Calculated properties

Task: estimate the GFN1-xTB (tight binding) result for In3GaP4 (R3m).
Answer: unit cell volume (hexagonal axes) 607.7 Å³ and number of formula units Z 3

Q: What does DFT (LDA) give for Rb2TeBrCl5 (I4mm)?
A: The unit cell volume (18 atoms) is 498.2 Å³ and the volume per atom is 27.68 Å³.

Q: What does DFT (r2SCAN) give for Ba4PtO6 (R-3c)?
A: The cell volume (hexagonal axes) is 1155 Å³ and the number of atoms in the cell is 66.

Task: estimate the DFT-PBEsol result for Nb3V3Fe2 (C2/m).
Answer: unit cell volume (16 atoms) 221.3 Å³

Q: What does DFT (r2SCAN) give for KY3In2Se6 (C2/m)?
A: The cell volume V (Z = 2) is 690.0 Å³.

Q: What does rev-vdW-DF2 give for Lu3C (Immm)?
A: The unit cell volume is 175.6 Å³ and the number of formula units Z is 2.

Q: What does MS1 give for NaLiMgTe2 (P3m1)?
A: The cell volume is 142.1 Å³ and the number of atoms in the cell is 5.

Task: estimate the r2SCAN+D3(BJ) result for Bi5SbS4Te5 (P3m1).
Answer: volume of the unit cell (Z = 1) 456.1 Å³